DFT results

| Formula | Space group | Method | Remark | Result |
|---|---|---|---|---|
| AuSn2In2 | C222 | SevenNet-l3i5 (machine-learned potential) | - | unit cell volume 519.3 Å³; number of atoms in the cell 20 |
| InGaTe2 | P-3m1 | HSE06+D3 | - | unit cell volume (8 atoms) 269.2 Å³; volume per atom 33.65 Å³ |
| InCaSi | P3m1 | r2SCAN | - | unit cell volume 75.27 Å³; number of formula units Z 1 |
| ordered Mg0.5Cd0.5S0.75Se0.25 | C2 | HSE06 | - | unit cell volume (32 atoms) 796.4 Å³ |
| Ga2MgTe4 | P-42m | HSE06 | - | unit cell volume (Z = 1) 227.5 Å³ |
| VYO3 | Pm-3m | PBE | not the ground state | unit cell volume (5 atoms) 55.88 Å³; volume per atom 11.18 Å³ |
| ilmenite-type MgGeO3 | - | PBEsol | - | unit cell volume (hexagonal axes, Z = 6) 293.3 Å³; volume per atom 9.778 Å³ |
| Zn3ONBr | P3m1 | r2SCAN+rVV10 | - | unit cell volume (6 atoms) 91.50 Å³ |
| RhLu3O6 | R-3 | r2SCAN+rVV10 | - | unit cell volume (hexagonal axes) 780.6 Å³; number of formula units Z 6 |
| ZrSc4O4 | I4/m | r2SCAN | - | unit cell volume 224.5 Å³; number of formula units Z 2 |
| La2MgNiO6 | R-3 | HSE06 | - | unit cell volume (hexagonal axes) 339.0 Å³; number of formula units Z 3 |
| AlMg2NaTe4 | Pc | r2SCAN+rVV10 | - | unit cell volume (16 atoms) 539.8 Å³; volume per atom 33.74 Å³ |
| BiSi3 | Im-3m | r2SCAN | - | unit cell volume 166.8 Å³; number of formula units Z 2 |
| LuSc3Ge4 | Cm | r2SCAN | - | unit cell volume (16 atoms) 312.9 Å³; volume per atom 19.56 Å³ |
| TaTe4 | P4/mcc | PBEsol | - | unit cell volume 287.8 Å³; number of formula units Z 2 |
| TiNi4Si2 | P42/mnm | r2SCAN | - | unit cell volume (14 atoms) 166.7 Å³ |
| HfNbC2 | R-3m | r2SCAN | - | unit cell volume (hexagonal axes) 141.7 Å³; number of formula units Z 3 |
| Rb4Ca3H10 | I4/mmm | r2SCAN | - | unit cell volume (Z = 2) 665.4 Å³ |
| GaPd2Y | Pnma | r2SCAN | - | unit cell volume (16 atoms) 291.2 Å³ |
| Pd2NiSb6 | P-31m | PBEsol | - | unit cell volume (Z = 1) 203.8 Å³ |
| CuCr2IO6 | R3 | r2SCAN | - | unit cell volume (hexagonal axes, 30 atoms) 325.9 Å³ |
| In3Zn3Ir4 | P2/m | rMS-RPBEl | doubtful: the cell isn't fully relaxed | unit cell volume (Z = 1) 176.4 Å³; volume per atom 17.64 Å³ |
| ZrAl2BaO6 | P4/mmm | r2SCAN | - | unit cell volume (10 atoms) 104.6 Å³ |
| CrN | I4/mmm | PBEsol | - | unit cell volume 33.76 Å³; number of formula units Z 2 |
| VNa3Te4 | R3m | sX-LDA | - | unit cell volume (hexagonal axes, Z = 3) 689.4 Å³; volume per atom 28.73 Å³ |
| TaGaC2 | R3m | MACE-MPA-0 (machine-learned potential) | - | unit cell volume (hexagonal axes, 12 atoms) 161.2 Å³ |
| IrPd3Ge4 | Pm | r2SCAN | - | unit cell volume (Z = 1) 127.6 Å³; volume per atom 15.95 Å³ |
| Ti2Co | Fm-3m | MACE-MPA-0 (machine-learned potential) | - | unit cell volume 190.4 Å³; number of atoms in the cell 12 |
| tetragonal ZrSrO3 | - | vdW-DF-C09 | - | unit cell volume (Z = 4) 276.3 Å³ |
| Sn2AgLa8 | C2/m | r2SCAN+rVV10 | - | unit cell volume (22 atoms) 715.8 Å³ |
| Cd3Te2S | Cc | r2SCAN | - | unit cell volume (Z = 4) 758.4 Å³; volume per atom 31.60 Å³ |
| K2FCl | R-3m | LDA | - | unit cell volume (hexagonal axes, 12 atoms) 264.6 Å³ |